Calculated properties

1. NaCaAlIrO6 (space group No. 85): r²SCANh unit-cell volume (Z = 2) 209.4 Å³
2. ZrAgAl (space group No. 107): PBEsol unit-cell volume 106.6 Å³, number of formula units Z 2
3. ilmenite sodium bismuthate: PBEsol unit-cell volume (hexagonal axes, 30 atoms) 436.1 Å³
4. TiSnS4 (space group No. 10): vdW-DF-cx unit-cell volume 125.0 Å³, number of formula units Z 1, volume per atom 20.84 Å³
5. trigonal selenium: PET-OMat-S+D3(BJ) (machine-learned potential) unit-cell volume (3 atoms) 75.88 Å³
6. Ti3Mo2 (space group No. 166): r²SCAN+SOC unit-cell volume (hexagonal axes, Z = 3) 243.0 Å³
7. PbGeO2 (space group No. 129): LDA unit-cell volume (Z = 2) 132.1 Å³
8. silver (space group No. 225): SevenNet-l3i5 (machine-learned potential) unit-cell volume 72.28 Å³, number of atoms in the cell 4
9. Ti3VIn2 (space group Cmmm): r²SCAN unit-cell volume 435.8 Å³, number of atoms in the cell 24
10. PdNiCu4 (space group P4/mmm): SevenNet-l3i5 (machine-learned potential) unit-cell volume (Z = 1) 73.65 Å³
11. omega-phase niobium: PW91 unit-cell volume 55.56 Å³, number of atoms in the cell 3
12. La2Si3N4O3 (space group P-421m): MACE-MPA-0 (machine-learned potential) unit-cell volume 313.9 Å³, number of atoms in the cell 24, volume per atom 13.08 Å³
13. IrSnS4 (space group No. 10): r²SCAN+D3(BJ) unit-cell volume 115.3 Å³, number of atoms in the cell 6, volume per atom 19.22 Å³
14. CaPd2Sb (space group No. 166): HSE06 unit-cell volume (hexagonal axes, Z = 3) 261.1 Å³
15. BaCuAs (space group P-6m2): PET-MAD-S 1.6 (machine-learned potential) unit-cell volume 75.53 Å³, number of formula units Z 1, volume per atom 25.18 Å³
16. ZnCo3Fe8O16 (space group P1): r²SCAN+U unit-cell volume (Z = 1) 297.6 Å³
17. Zn6Fe23O40 (space group No. 8): r²SCAN+U unit-cell volume (Z = 2) 1510 Å³
18. Ta2O5 (space group Pmmn): MACE-MPA-0 (machine-learned potential) (remark: doubtful) unit-cell volume 198.8 Å³, number of atoms in the cell 14
19. MgPt2Zn3 (space group No. 65): r²SCAN+SOC unit-cell volume 192.9 Å³, number of formula units Z 2
20. CaO3 (space group Aea2): Hartree-Fock unit-cell volume 201.6 Å³, number of formula units Z 4
21. LiCu3N (space group Pm-3m): r²SCAN unit-cell volume (5 atoms) 57.45 Å³
22. rutile-type silica: MACE-MPA-0 (machine-learned potential) unit-cell volume (Z = 2) 48.73 Å³
23. W2NiPt (space group Pmmm): r²SCAN unit-cell volume (4 atoms) 57.33 Å³
24. MgHg4S5 (space group No. 156): r²SCAN+rVV10 unit-cell volume 499.8 Å³, number of atoms in the cell 20